First-principles data

Compound & Symmetry & Functional & Result \\
\hline
Dy1 Hf4 N6 & C2/m & r2SCAN & unit cell volume (Z = 2) 285.3 Å³; volume per atom 12.97 Å³ \\
Bi1 Ca2 Mg1 N1 & P4/mmm & HSE06 & unit cell volume 106.4 Å³; number of atoms in the cell 5 \\